Q: What does r2SCAN with HSE06 band edges give for N on O's site in As2O5 in P41212 (site 8b at 0.02 0.76 0.67)?
A: The ZPL position for hole capture by a center of charge -1 is 2.34 eV.

Q: What does DFT (r2SCAN) give for MoRu6Al5 in Cmmm?
A: The real dielectric function ε1(633 nm) is 13 and the imaginary relative permittivity (2nk) at 633 nm is 18.

Q: What does DFT (r2SCAN) give for TiNi₂Cu in Pmmn, #59?
A: The unscreened intraband plasma energy is 4.22 eV, the minimum unscreened plasma energy over polarizations is 3.13 eV, the lowest plasmon frequency is 14.02 eV, the solar absorptance at zero transmittance is 41 %, the visible light transmission (VLT) through a 10 nm film is 16 % and the hyperbolic window width is 0.00 eV.

Task: estimate the DFT-PBEsol result for MgNi₂Ga in Fm3̄m, #225 (lattice fixed to that of MgPd₂Ga).
Answer: density of states N(E) averaged over approximately EF ± 0.2 eV 0.714 states/eV per atom, average Fermi velocity 4.753 10⁵ m/s, isotropic shear modulus μ (Hill approximation) 9.73 GPa, Young's modulus (Voigt–Reuss–Hill average) 27.65 GPa, second-order elastic constant C11 66.98 GPa and second-order elastic constant C12 53.64 GPa

Task: estimate the DFT (r2SCAN) result for La₂Pt₄Zn₃Ge in P4̄m2, #115.
Answer: reflectivity for light of wavelength 450 nm 47 %, reflectivity for light of wavelength 550 nm 51 %, reflectivity for light of wavelength 633 nm 54 % and reflectivity for light of wavelength 650 nm 55 %

Task: estimate the hybrid DFT (HSE06) result for interstitial hydrogen in Ruddlesden-Popper Sr₂HfO₄ (remark: The perfect crystal gains by a distortion that a defect or a carrier set off in another calculation, so it is probably unstable at 0 K, and these numbers are for the undistorted form).
Answer: (1−/1+) CTL above the VBM 3.27 eV and (1−/1+) CTL below the CBM 1.99 eV

Q: What does DFT (r2SCAN) give for Sc₃IrPd₂Al₃ in P6̄2m, #189?
A: The modulus of rigidity is 28.9 GPa, the elastic modulus is 80.4 GPa, the Poisson ratio (ν) is 0.39, the theoretical density is 6.53 g/cm^3, the bulk modulus under hydrostatic loading is 123 GPa and the elastic anisotropy index Aᵁ is 1.3.

Task: estimate the DFT (r2SCAN) result for Li₂AgSn₂ in I4₁/amd, #141.
Answer: bulk elastic modulus 48 GPa

Task: estimate the DFT (r2SCAN) result for LaAu₂AlGe in P4/nmm, #129.
Answer: electric field gradient (EFG) Vzz at lanthanum nuclei 4.63 ×10²¹ V/m², electric field gradient asymmetry η at the lanthanum nucleus 0.00, La quadrupolar coupling constant CQ (absolute value) 23.1 MHz, highest pure quadrupole resonance frequency of lanthanum 4.94 MHz, electric field gradient (EFG) Vzz at aluminum nuclei -0.89 ×10²¹ V/m² and electric field gradient asymmetry η at the aluminum nucleus 0.00

Task: estimate the r2SCAN+rVV10 result for Ag₂GeTe₃ in Imm2, #44.
Answer: elastic stiffness C44 19.3 GPa, elastic stiffness C55 18.9 GPa and elastic stiffness C66 7.2 GPa

Q: What does DFT (r2SCAN) give for HfTiRuIr in F4̄3m, #216?
A: The ωp is 4.80 eV, the r.m.s. Fermi speed is 4.30 ×10⁵ m/s, the interconnect figure of merit ρλ is 9.96 ×10⁻¹⁶ Ω m² and the degree of transport spin polarisation is 37 %.

Task: estimate the r2SCAN with HSE06 band edges result for a substitutional fluorine impurity at the sulfur site in Mg₆Se₅S in C2/m, #12 (growth conditions giving the lowest defect formation energy).
Answer: formation energy ΔEf with the Fermi level at the center of the bandgap 0.35 eV

Task: estimate the DFT (r2SCAN) result for CaIrAlSi₂ in I4̄m2, #119.
Answer: bulk elastic modulus 124 GPa

Q: What does DFT (r2SCAN) give for Mg₃Ni₇As₄ in C2/m, #12?
A: The CIELAB lightness L* is 75, the a* coordinate in CIELAB color space is 1, the colour coordinate b* is 2 and the C*ab is 3.

Task: estimate the DFT (r2SCAN) result for the (110) surface of rock-salt CaO in Fm-3m (ending in CaO over CaO).
Answer: surface formation energy 1.70 J/m2
In the lab, CaO (Fm-3m) shows a mean surface energy of 1.31 J/m² (298 K, surface enthalpy).

Task: estimate the r2SCAN+U result for Tl2Ni(SO4)2·6H2O in P21/c.
Answer: bulk/shear modulus ratio 3.00, speed of longitudinal sound waves 3.34 km s⁻¹, vt 1.61 km s⁻¹, Debye sound velocity vD 1.80 km s⁻¹, Debye temp. 243 K and minimum lattice thermal conductivity κ_min 0.75 W m⁻¹ K⁻¹